Calculated properties

| Crystal | Functional | Remark | Result |
|---|---|---|---|
| glassy silicon phosphorus yttrium oxide (P/(Si+P+Y) = 0.25, Y/(Si+P+Y) = 0.12) | r2SCAN+rVV10 | a learned potential made the glass | mean Born effective charge of oxygen -1.64 e; mean Born effective charge of phosphorus 3.54 e; mean Born effective charge of silicon 3.29 e; mean Born effective charge of yttrium 3.59 e |
| glassy silicon aluminum zinc oxide (Si0.79Al0.11Zn0.1O1.845) | r2SCAN+rVV10 | a learned potential made the glass; the cells have voids | mean Born effective charge of aluminum 2.61 e; mean Born effective charge of oxygen -1.62 e; mean Born effective charge of silicon 3.17 e; mean Born effective charge of zinc 1.95 e |
| glassy (In0.95Ga0.05)2O3 | r2SCAN+rVV10 | a learned potential made the glass | mean Born effective charge of gallium 2.84 e; mean Born effective charge of indium 3.24 e; mean Born effective charge of oxygen -2.15 e |
| glassy Ge-Te-S-Se (26 at.% Te, 24 at.% S and 20 at.% Se, balance Ge) | r2SCAN+rVV10 | a learned potential made the glass | mean Born effective charge of germanium 2.43 e; mean Born effective charge of sulfur -1.67 e; mean Born effective charge of selenium -1.35 e; mean Born effective charge of tellurium -0.25 e |
| amorphous La57Ta37Ba6 oxide | r2SCAN+rVV10 | a learned potential made the glass | mean Born effective charge of barium 2.85 e; mean Born effective charge of lanthanum 4.22 e; mean Born effective charge of oxygen -2.47 e; mean Born effective charge of tantalum 5.40 e |
| amorphous Al73Hf27 oxynitride with 47% N | r2SCAN+rVV10 | a learned potential made the glass | mean Born effective charge of aluminum 2.75 e; mean Born effective charge of hafnium 4.49 e; mean Born effective charge of nitrogen -2.63 e; mean Born effective charge of oxygen -2.25 e |
| glassy titanium lead niobium oxide (Ti0.85Pb0.08Nb0.07O1.955) | r2SCAN+rVV10 | a learned potential made the glass | mean Born effective charge of niobium 6.64 e; mean Born effective charge of oxygen -2.71 e; mean Born effective charge of lead 3.55 e; mean Born effective charge of titanium 5.37 e |
| glassy titanium niobium tantalum oxide (Nb/(Ti+Nb+Ta) = 0.35, Ta/(Ti+Nb+Ta) = 0.14) | r2SCAN+rVV10 | a learned potential made the glass | mean Born effective charge of niobium 6.36 e; mean Born effective charge of oxygen -2.61 e; mean Born effective charge of tantalum 6.89 e; mean Born effective charge of titanium 5.24 e |
| glassy Te-Si-In (20 at.% Si and 13 at.% In, balance Te) | r2SCAN+rVV10 | a learned potential made the glass | mean Born effective charge of indium 2.60 e; mean Born effective charge of silicon 1.74 e; mean Born effective charge of tellurium -1.05 e |